DFT (r2SCAN) gives Co$_{4}$ZnSi$_{3}$ (cobalt zinc silicide) in R3, No. 146 ((0001)-plane biaxial strain: -0.8%) a lattice constant a of 6.179 Å, a lattice constant c of 7.888 Å, a density of 7.360 g/cm³, a mean distance to the nearest neighbour of 2.272 Å, a shortest distance from Zn to its first shell of neighbours of 2.389 Å and a longest distance from Zn to its first shell of neighbours of 2.717 Å.
DFT (r2SCAN) gives Ca2Sc2Si2O in I4/mmm a shear modulus of 55.0 GPa, a Young's modulus of 133 GPa, a Poisson ratio of 0.20, a density of 2.81 g/cm³, a hydrostatic bulk modulus of 73.2 GPa and a universal anisotropy index of 0.31.
DFT (r2SCAN) gives a (0001) slab of NbCrGe (niobium chromium germanide) in P$\bar{6}$2m, No. 189 (Nb$_{3}$Ge-terminated, with Cr$_{3}$Ge$_{2}$ beneath) a work function of 3.7 eV.
r2SCAN+U predicts that Tl$_{3}$ZnMn$_{2}$F$_{9}$ (thallium zinc manganese fluoride) in P$\bar{3}$m1, No. 164 has a nearest neighbours (Zn–F) of 2.05 Å, a nearest neighbours (Mn–F) of 2.12 Å and a nearest neighbours (Tl–F) of 2.95 Å.